First-principles data

ordered KRu2As1.5P0.5 (Amm2)
functional: HSE06
volume of the conventional unit cell (20 atoms): 427.1 Å³